1. TiO(SeO4) in P21/c, no. 14: r²SCAN+rVV10 unit-cell volume 354.8 Å³, number of atoms in the cell 28, volume per atom 12.67 Å³
2. TiTa4Mn5 in P4/mmm, no. 123: r2SCAN unit cell volume (10 atoms) 139.1 Å³
3. PbGe2Si5 in I-42m, no. 121: r²SCAN50 volume of the conventional unit cell (16 atoms) 353.3 Å³, volume per atom 22.08 Å³
4. CuTcO4 in R3, no. 146: r2SCAN cell volume V (hexagonal axes, Z = 9) 1118 Å³